Simulation summary

DFT-r2SCAN predicts that Na$_{3}$AgPd$_{2}$Te$_{4}$ (space group Cm, No. 8) has a compression modulus of 31 GPa. DFT-r2SCAN gives FeAlSi (space group I4mm, No. 107) a compression modulus of 164 GPa. r2SCAN+D4 gives CuAl$_{2}$O$_{3}$(OH) (space group Cm, No. 8) a compression modulus of 124 GPa. DFT-r2SCAN predicts that V$_{2}$CrZn (space group P4/mmm, No. 123) has a compression modulus of 169 GPa. DFT-r2SCAN gives Sr2Rh2Si (space group C2/c) a compression modulus of 60 GPa. DFT-r2SCAN gives Ti$_{6}$MnBi$_{2}$ (space group P$\bar{6}$2m, No. 189) a compression modulus of 98 GPa. DFT-HSE06 gives NiZnSi (space group P4$_{2}$/mmc, No. 131) a compression modulus of 132 GPa. DFT-r2SCAN gives FeAl$_{2}$Se$_{3}$S (space group P1, No. 1) a compression modulus of 43 GPa.